Calculated properties

Ba3P4Si2 in #15; r2SCAN+rVV10; formation energy -1.01 eV/atom